{"compound": "Al1 Ga1 O2 S2 Zn1", "space_group": "C2, No. 5", "system": "-1% biaxial strain in the (001) plane", "method": "r²SCAN", "ΔE vs. the undeformed cell [meV atom⁻¹]": 1.836, "average of the two in-plane principal stresses (tension taken as positive) [GPa]": -1.819}